At the DFT (r2SCAN) level, Sc3CoRu2 (Cmmm) shows a max. atomic moment of 1.22 μ_B, a Js of 0.00 T, a modulus of the electron spin polarization P(EF) of 0.00 % and an energy by which FM order is favored over the best competing order of -80 meV per magnetic atom.
According to hybrid DFT (HSE06), Si-site P neighboring an interstitial H atom in zinc blende GeSi (F-43m) (compositionally ordered alloy) (remark: P_Si–H_i(+2) can rearrange into a lower defect) has a metastable double donor level (+2/+1) above Ev of 0.21 eV and a metastable double donor level (+2/+1) below Ec of 0.88 eV.
According to DFT (r2SCAN), Ag3Bi3AlS8 (R-3m) has a 3p orbital population per S atom (occupied states) of 4.7 and a mean energy of the filled sulfur 3p states measured from the Fermi level of -2.97 eV.
At the DFT (r2SCAN) level, beta-Ga2O3 (C2/m) shows a root-mean-square displacement of Ga along one axis at 0 K of 0.036 Å and a root-mean-square displacement of O along one axis at 0 K of 0.052 Å.
At the r2SCAN+U level, Br₆CeIn₂Li (P2₁/c) shows an average volume per atom of 32.6 Å^3/atom.
At the DFT (r2SCAN) level, Y3Cu3Zn (C2/m) shows a magnetic moment per atom of 0.03 μB per atom.
According to DFT (r2SCAN), In₉Nd₁₁Ni₄ (Cmmm) has a 5d orbital population per Nd atom (occupied states) of 2.3, a mean energy of the filled neodymium 5d states measured from the Fermi level of -1.87 eV, a 3d orbital population per Ni atom (occupied states) of 8.9, a mean energy of the filled nickel 3d states measured from the Fermi level of -1.82 eV, a 5s orbital population per In atom (occupied states) of 1.2 and a mean energy of the filled indium 5s states measured from the Fermi level of -5.64 eV.
According to r2SCAN+rVV10, Cl₂Cs₂I₄Np (C2/m) has an E above hull of 17 meV/atom, a cohesive energy of 3.44 eV atom⁻¹, a mass density of 4.86 g cm⁻³ and an E_form (SOC) of -1.777 eV atom⁻¹.
At the DFT (PBEsol) level, Hg₂Mg₂STe₃ (Pm) shows an average distance d_avg from Mg to the 4 nearest atoms of 2.705 Å and an average distance d_avg from Hg to the 4 nearest atoms of 2.763 Å.
According to r2SCAN+rVV10 shifted to the HSE06 gap, Rb2ZnGeCl6 (R-3) has a lowest photon energy with direct absorption coefficient α_dir ≥ 1 μm⁻¹ of 3.61 eV, a computed offset of the absorption onset above the band gap of 0.89 eV, a lowest photon energy with direct absorption coefficient α_dir ≥ 10 μm⁻¹ of 3.61 eV, a direct optical absorption coefficient α at λ = 589 nm of 0.00 per μm and an ideal PCE at 0.5 μm absorber thickness (direct transitions only) of 0.6 %.
At the DFT (r2SCAN) level, Al₅Co₂Hf₂Mn (P4/mbm) shows an electric field gradient (EFG) Vzz at hafnium nuclei of -29.7 ×10²¹ V/m², a ηQ(Hf) of 0.46, an unsigned quadrupole coupling constant (QCC) of Hf of 2417 MHz, a highest zero-field quadrupole resonance frequency of the Hf nuclei of 506 MHz, an electric field gradient (EFG) Vzz at manganese nuclei of 1.15 ×10²¹ V/m² and a ηQ(Mn) of 0.00.
According to r2SCAN+rVV10, the (110) face of Cl₂I₂Sn (C2/c) has an E_surf of 0.11 J/m^2.